Calculated properties

| Compound | Space group | System | Theory | Work function Φ [eV] |
|---|---|---|---|---|
| orthorhombic Y₃GeTe₂ (100) surface | Immm | 4.2 Å thick film | SOGGA | 3.29 |
| tetragonal TiPtAu (101) surface | P4/nmm | 9.3 Å thick film | r2SCAN+rVV10 | 5.01 |
| monoclinic BaIn₃Bi₂ (110) surface | C2/m | 10.6 Å thick film | r²SCAN | 3.51 |
| orthorhombic manganese monoboride (001) surface | Cmcm | MnB termination above MnB | r²SCAN | 4.51 |
| cubic Mg₃TaIr₄ (100) surface | Im-3m | - | r²SCAN | 4.18 |
| L12 FePt₃ (110) surface | Pm-3m | FePt termination above 2 Pt | r²SCAN | 4.62 |
| tetragonal tungsten monoboride (110) surface | - | - | r²SCAN | 4.72 |
| tetragonal Sc₄ZrAg₅ (110) surface | P4/mmm | 9.5 Å thick film | DFT-LDA | 3.31 |